First-principles data

MS0 run on PbClI [P3m1], sheet, 4 layers (remark: doubtful) finished: surface electron affinity = 3.66 eV
r2SCAN run on NiAlCr4S8 [F-43m] finished: net moment = 0.00 μB per atom